Calculated properties

1. BeCd3Te3Se in R3m: r2SCAN meta-GGA formation energy -0.56 eV/atom
2. Rh2O3(II)-type indium(III) oxide: r2SCAN meta-GGA gap slope with pressure 35.7 meV/GPa, calculated gap slope with log volume -6.56 eV, calculated least direct gap slope with log volume -6.18 eV, hydrostatic bulk modulus 183 GPa [experiment: In2O3 (cubic bixbyite, Ia-3): bulk modulus = 192.7 GPa (single crystal)]
3. Fe2Ni8Pd in C2/m: r2SCAN meta-GGA states at the Fermi level per eV per atom of its element (Fe 3d) 0.44, states at the Fermi level per eV per atom of its element (Ni 3d) 0.83, states at the Fermi level per eV per atom of its element (Pd 4d) 0.49
4. NaSbO2F2 in P21/c: r2SCAN meta-GGA formation energy -2.27 eV/atom
5. VMnGa2 in P4/mmm: r2SCAN meta-GGA permittivity at 633 nm (ε1) 1.2, permittivity at 633 nm (ε2) 21
6. Li3Cu2FeO6 in C2/m: HSE06 hybrid DFT sizes of the largest moments within atomic spheres (Fe) 4.03 μB, sizes of the largest moments within atomic spheres (Cu) 1.07 μB, sizes of the largest moments within atomic spheres (O) 0.47 μB
7. KPbVCl6 in P312: r2SCAN+U+rVV10 sizes of spin moments (with spin-orbit coupling, V) 1.76 μB, net spin moment (with spin-orbit coupling) 2.00 μB per formula unit
8. gadolinium calcium oxyborate (Ca4GdO(BO3)3) in Cm: r2SCAN meta-GGA calculated non-polar reference's band gap 3.72 eV
9. zinc-blende indium arsenide, P_As defect, growth conditions giving the lowest defect formation energy: r2SCAN+rVV10 with HSE06 band edges formation energy with Fermi level at valence band top (charge 0) 0.04 eV
10. Sr3Nb2MoO9 in P-3m1: r2SCAN+U plasma frequency 2.43 eV, rms Fermi velocity 4.51 ×10⁵ m/s, resistivity times mean free path 39.8 ×10⁻¹⁶ Ω m², lowest plasma frequency 2.09 eV, highest plasma frequency 2.58 eV, resistivity times mean free path along best axis 36.4 ×10⁻¹⁶ Ω m²
11. Cs2ErAlO4 in I-4: PBE0 density 5.43 g/cm³, energy above competing phases 32 meV/atom
12. LaZn3In in Cmme: r2SCAN+rVV10 elongation of the equilibrium shape 1.12, flatness of the equilibrium shape 1.024, share of the equilibrium shape on its main form of face 28 %, mean surface energy of the equilibrium shape 1.23 J/m², formation energy of a 5 nm particle -0.241 eV per atom, sphericity of the equilibrium shape 0.94
13. InGaPSb in P21/m, constrained to the InAlPSb lattice: PET-OMat-S (machine-learned potential) (remark: without LO-TO splitting) highest zone-center phonon 297 cm-1
14. La3Au2Ge4 in C2/m: r2SCAN meta-GGA states at the Fermi level per eV per atom of its element (La 5d) 0.97, states at the Fermi level per eV per atom of its element (La 4f) 0.070, states at the Fermi level per eV per atom of its element (Au 5d) 0.078, states at the Fermi level per eV per atom of its element (Ge 4s) 0.022, states at the Fermi level per eV per atom of its element (Ge 4p) 0.16
15. Co2FeF6 in P42/mnm: r2SCAN+U mean Bader basin volume (Co) 9.3 Å³, mean Bader basin volume (Fe) 9.7 Å³, mean Bader basin volume (F) 13.1 Å³
16. RbPCl6 in C2/m: r2SCAN meta-GGA (remark: without LO-TO splitting) highest zone-center phonon 439 cm-1
17. C13H16FN5O2S2 in P-1: r2SCAN+rVV10 distance to the next valence band 0.00 eV
18. Y5ScGa2O2 in Amm2, +4.5% shear deformation between [010] and [100]: r2SCAN meta-GGA density of states within about 0.2 eV of the Fermi level 0.681 states/eV per atom, energy relative to the unstrained cell 7.148 meV/atom, shear stress 2.500 GPa
19. FrNa2F3 in I4/mmm: HSE06 hybrid DFT calculated band gap 7.31 eV
20. KCeB12 in Fm-3m: r2SCAN meta-GGA energy above hull 0.0 meV/atom, cohesive energy 6.05 eV/atom, density 3.55 g/cm³
21. MgZn3Se4 in I-42m, V_Se defect: r2SCAN with HSE06 band edges unpaired electrons (charge +2) 0.00, unpaired electrons (charge 0) 0.00, unpaired electrons (charge -1) 1
22. NbMoPd in P4/nmm, -1% biaxial strain in the (001) plane: r2SCAN meta-GGA lowest optical phonon at the zone centre (negative if imaginary) 105.6 cm⁻¹
23. ZnGaAlO4 in Imma, V_Zn defect: DD-RSH-CAM transition level above valence band (+4/+2) 1.83 eV, transition level below conduction band (+4/+2) 4.95 eV, transition level below conduction band (+2/+1) 4.80 eV, transition level above valence band (+1/-1) 2.41 eV, transition level below conduction band (+1/-1) 4.37 eV
24. ZrMoN in P4/nmm: r2SCAN meta-GGA plasma frequency 4.99 eV, rms Fermi velocity 5.75 ×10⁵ m/s, resistivity times mean free path 12.5 ×10⁻¹⁶ Ω m², lowest plasma frequency 4.69 eV, highest plasma frequency 5.14 eV, resistivity times mean free path along best axis 12.2 ×10⁻¹⁶ Ω m²